Computed values

iron palladium platinum oxide FePdPt$_2$O$_6$ [Cmmm]
functional: r2SCAN+U
electric field gradient V$_{zz}$ at Fe: 16.4 ×10²¹ V/m²
asymmetry parameter of the electric field gradient at Fe: 0.42

Cl$_4$HfI$_2$In$_2$ [C2/m]
functional: r2SCAN+rVV10
electric field gradient V$_{zz}$ at Cl: 3.87 ×10²¹ V/m²
asymmetry parameter of the electric field gradient at Cl: 0.45
Cl quadrupolar coupling magnitude: 7.64 MHz
highest NQR transition frequency for Cl: 3.95 MHz

lanthanum bismuth arsenide La$_4$Bi$_3$As [Cmmm]
functional: r2SCAN+rVV10
electric field gradient V$_{zz}$ at As: -0.59 ×10²¹ V/m²
asymmetry parameter of the electric field gradient at As: 0.65
As quadrupolar coupling magnitude: 4.42 MHz
highest NQR transition frequency for As: 2.36 MHz

intermetallic TaRuPdPt [Pmmm]
functional: r2SCAN
electric field gradient V$_{zz}$ at Ta: -3.62 ×10²¹ V/m²
Ta quadrupolar coupling magnitude: 278 MHz
highest NQR transition frequency for Ta: 59.1 MHz
electric field gradient V$_{zz}$ at Ru: -4.56 ×10²¹ V/m²
asymmetry parameter of the electric field gradient at Ru: 0.54